Simulation summary

orthorhombic ZnSn2O5 (space group Cmcm) / r2SCAN / elastic tensor component C44 47.7 GPa / elastic tensor component C55 67.5 GPa / elastic tensor component C66 35.7 GPa
orthorhombic LaCuHf2N4 (space group Cmcm) / r2SCAN / elastic tensor component C44 124 GPa / elastic tensor component C55 94.7 GPa / elastic tensor component C66 97.2 GPa
orthorhombic CaRhB4 (space group Cmmm) / r2SCAN / elastic tensor component C44 162 GPa / elastic tensor component C55 152 GPa / elastic tensor component C66 185 GPa
rhombohedral Mn2Ti3Nb(PO4)6 (space group R3) / r2SCAN+U / elastic tensor component C15 0.4 GPa
monoclinic RbAg(NO3)2 (space group P2_1/c) / r2SCAN / elastic tensor component C44 11.1 GPa / elastic tensor component C55 10.1 GPa / elastic tensor component C66 12.7 GPa / elastic tensor component C15 5.8 GPa / elastic tensor component C25 4.2 GPa / elastic tensor component C35 4.4 GPa
orthorhombic Ba3HfF10 (space group Cmcm) / r2SCAN / elastic tensor component C11 99.9 GPa / elastic tensor component C12 48.3 GPa / elastic tensor component C13 51.6 GPa / elastic tensor component C22 96.5 GPa / elastic tensor component C23 44.7 GPa / elastic tensor component C33 100 GPa
cubic Sc2PdAg (space group Fm-3m) / r2SCAN / elastic tensor component C11 141 GPa / elastic tensor component C12 86.9 GPa / elastic tensor component C44 37.4 GPa
BaPdF6 (space group R-3) / r2SCAN (remark: elastically unstable) / elastic tensor component C11 36.8 GPa / elastic tensor component C12 19.9 GPa / elastic tensor component C13 13.9 GPa / elastic tensor component C33 41.6 GPa / elastic tensor component C44 12.7 GPa / elastic tensor component C14 -1.4 GPa
orthorhombic Sc2GaAl2 (space group Amm2) / r2SCAN / elastic tensor component C44 76.8 GPa / elastic tensor component C55 60.1 GPa / elastic tensor component C66 94.5 GPa
monoclinic C14H12B2O4 (space group P2_1/c) / r2SCAN+rVV10 / elastic tensor component C46 0.4 GPa
triclinic C26H22N4O2 (space group P-1) / r2SCAN+rVV10 / elastic tensor component C11 31.1 GPa / elastic tensor component C12 14.6 GPa / elastic tensor component C13 11.6 GPa / elastic tensor component C22 14.0 GPa / elastic tensor component C23 8.5 GPa / elastic tensor component C33 24.2 GPa
La3BS6 (space group Cmc21) / r2SCAN / elastic tensor component C44 20.4 GPa / elastic tensor component C55 18.6 GPa / elastic tensor component C66 22.6 GPa
triclinic Ni2Pt3 (space group P-1) / r2SCAN / elastic tensor component C11 347 GPa / elastic tensor component C12 165 GPa / elastic tensor component C13 164 GPa / elastic tensor component C22 349 GPa / elastic tensor component C23 173 GPa / elastic tensor component C33 341 GPa
monoclinic ordered AuInSe1.5S0.5 (space group C2) / r2SCAN+rVV10 / elastic tensor component C44 14.9 GPa / elastic tensor component C55 8.4 GPa / elastic tensor component C66 25.7 GPa / elastic tensor component C15 -1.0 GPa / elastic tensor component C25 6.9 GPa / elastic tensor component C35 2.1 GPa
Ca2Nb2O7 (space group P21) / r2SCAN / elastic tensor component C44 41.4 GPa / elastic tensor component C55 66.4 GPa / elastic tensor component C66 91.6 GPa / elastic tensor component C15 -0.1 GPa / elastic tensor component C25 -1.4 GPa / elastic tensor component C35 -0.1 GPa
tetragonal Cu4Si (space group I4/m) / r2SCAN / elastic tensor component C16 -33.5 GPa